Calculations on tantalum diboride in Pmmn with BEEF-vdW yield a conventional cell volume of 63.13 Å³ and a number of formula units Z of 2. With DFT (PBE), we obtain for the iron cobalt boride Fe₃CoB₄ in Pm a conventional cell volume of 63.44 Å³, a number of atoms in the cell of 8 and a volume per atom of 7.930 Å³. Calculations on CdZn2HgS4 in I-4 with HSE06 hybrid DFT yield a conventional cell volume of 362.3 Å³, a number of formula units Z of 2 and a volume per atom of 22.65 Å³. With r2SCAN meta-GGA, we obtain for the magnesium cadmium zinc selenide MgCd₂ZnSe₄ in I-4 a conventional cell volume of 423.7 Å³, a number of atoms in the cell of 16 and a volume per atom of 26.48 Å³. With r2SCAN meta-GGA, we obtain for ScCo3P2 in C2/m a conventional cell volume of 433.4 Å³ and a number of atoms in the cell of 36. Calculations on Ta5Au in C2/m with DFT (PBEsol) yield a conventional cell volume of 210.2 Å³ and a number of formula units Z of 2. With rVV10, we obtain for intermetallic CoAg₂NiAl₄ in Pmmm a conventional cell volume of 114.8 Å³, a number of atoms in the cell of 8 and a volume per atom of 14.35 Å³. With HSE06 hybrid DFT, we obtain for Cu₂AlBSe₄ in I-4 a conventional cell volume (16 atoms) of 310.4 Å³ and a volume per atom of 19.40 Å³. With SevenNet-l3i5+D3(BJ) (machine-learned potential), we obtain for matlockite-type calcium hydride bromide a conventional cell volume of 115.0 Å³ and a number of atoms in the cell of 6. Calculations on MgSbS2Br in C2/m with SCAN yield a conventional cell volume (Z = 4) of 470.2 Å³. With DFT (PBEsol), we obtain for 3C-aluminium nitride a conventional cell volume (8 atoms) of 83.82 Å³. With DFT (PBE), we obtain for δ-vanadium(III) nitride a conventional cell volume (8 atoms) of 69.85 Å³.